First-principles data

formula & space group & theory & result \\
\hline
AgCrS2 & P63/mmc & DFT-r2SCAN & effective mass of electrons in the (001) plane 0.64 m_e; electron effective mass along c 0.70 m_e \\
monoclinic NiV3(PO4)4 & No. 6 & r2SCAN+U & electron m* (∥ b) 3.8 m_e; electron effective mass me* along the a direction 3.8 m_e; electron effective mass along c 48 m_e \\
tetragonal RbAgCdTe2 & No. 119 & r2SCAN+rVV10 & effective mass of electrons in the (001) plane 0.20 m_e; electron effective mass along c 0.16 m_e \\
HgInAlTe2Se2 & P1 & r2SCAN+rVV10 & conduction-band effective mass at 9° from [1−11] 0.13 m_e; effective electron mass at 21° to the a direction 0.15 m_e; conduction-band effective mass at 24° from [111] 0.22 m_e \\
triclinic Bi2V3(PO4)6 & No. 1 & r2SCAN+U & electron effective mass at 6° from the normal to the ab plane 10 m_e; electron effective mass at 14° from the normal to the ac plane 40 m_e \\
trigonal YScNpO6 & No. 163 & DFT-r2SCAN & effective mass of electrons in the (001) plane 18 m_e; electron effective mass along c 38 m_e \\
monoclinic ScIBr & No. 11 & r2SCAN+rVV10 & electron m* (∥ b) 0.82 m_e; effective electron mass at 12° to the a direction 47 m_e \\
trigonal ordered Mg0.2Hg0.8S & No. 156 & r2SCAN+rVV10 & effective mass of electrons in the (001) plane 0.054 m_e; electron effective mass along c 0.13 m_e \\
C10H6Br4Cl2HgN2 & P-4b2 & r2SCAN+rVV10 & effective mass of electrons in the (001) plane 1.9 m_e; electron effective mass along c 3.1 m_e \\
orthorhombic KSrP & No. 62 & r2SCAN+rVV10 & electron effective mass me* along the a direction 0.23 m_e; electron m* (∥ b) 0.30 m_e; electron effective mass along c 0.32 m_e \\
monoclinic Ba2PuO5 & No. 15 & DFT-r2SCAN & electron effective mass along c 2.8 m_e \\
trigonal BiRu2O6 & No. 162 & DFT-r2SCAN & effective mass of electrons in the (001) plane 1.2 m_e; electron effective mass along c 4.0 m_e \\